Cs2MnTeO6 (P-6m2), bands: r2scan by constrained RPA (on r2SCAN's bands without spin) -> constrained-RPA on-site interaction U for the frontier d manifold 4.4 eV, constrained-RPA Hund's rule coupling in the frontier d manifold 0.45 eV, correlation strength U/W of the frontier d bands from constrained RPA 3.04
monoclinic potassium tetrafluoroargentate(II), bands: r2scan by constrained RPA (on r2SCAN's bands without spin) -> constrained-RPA on-site interaction U for the frontier d manifold 3.0 eV, correlation strength U/W of the frontier d bands from constrained RPA 6.50, ratio of the intersite electron-transfer energy cost to the hopping-induced orbital broadening 6.57